BaCa2Bi2O7 [I4/mmm] / r2SCAN / N(EF): 0.15 per eV per atom
trigonal BaSe3Y2 [P-3m1] / r2SCAN+rVV10 / N(EF): 0.39 per eV per atom
hexagonal Ac2IRh2 [P-6m2] / r2SCAN+rVV10 / N(EF): 0.60 per eV per atom
PuFe2Si2 [C2/m] / r2SCAN / N(EF): 0.82 per eV per atom
La2CuZn [P4/mmm] / r2SCAN / N(EF): 1.06 per eV per atom
tetragonal InMg4Sn3Sr2 [P-4m2] / r2SCAN / N(EF): 0.22 per eV per atom
tetragonal FeGa8Ho2 [P4/mmm] / r2SCAN / N(EF): 0.32 per eV per atom
orthorhombic Pt3Rh2Ta3 [Immm] / r2SCAN / N(EF): 0.60 per eV per atom
cubic InZn7 [Fm-3m] / r2SCAN / N(EF): 0.31 per eV per atom
monoclinic AgPtSr [P2_1/c] / r2SCAN / N(EF): 0.25 per eV per atom
orthorhombic CRu2SiTh [Cmcm] / r2SCAN / N(EF): 0.37 per eV per atom
tetragonal Ga2Ir4MgMn [P4/mmm] / r2SCAN / N(EF): 0.37 per eV per atom
orthorhombic Fe6IrNi [Cmmm] / r2SCAN / N(EF): 0.51 per eV per atom
Y2Nb2GeSi [P4mm] / r2SCAN / N(EF): 0.33 per eV per atom
Sr2PdZn3 [Fmmm] / r2SCAN / N(EF): 0.47 per eV per atom
trigonal Al3Fe8Sc [P3m1] / r2SCAN / N(EF): 0.71 per eV per atom
Zr3SbN [Cmcm] / r2SCAN / N(EF): 0.40 per eV per atom
tetragonal La2MnP4Rh3 [P-4m2] / r2SCAN / N(EF): 0.36 per eV per atom
BaSrSn2 [Pmc21] / r2SCAN / N(EF): 0.34 per eV per atom
tetragonal Al3CuPt4Sr2 [P-4m2] / r2SCAN / N(EF): 0.40 per eV per atom
triclinic O8P2YbZn2 [P-1] / r2SCAN / N(EF): 0.31 per eV per atom
tetragonal GaRu4Y5 [P4/mmm] / r2SCAN / N(EF): 0.57 per eV per atom
ScMgPdCu [F-43m] / r2SCAN / N(EF): 0.60 per eV per atom
trigonal In2Pd4Sc3 [P-3m1] / r2SCAN / N(EF): 0.61 per eV per atom